DFT results

Within r2SCAN, L12 Pt3Ag (space group Pm-3m) is found to have a DOS near E$_{F}$ (about ±0.4 eV) of 0.823 states/eV per atom.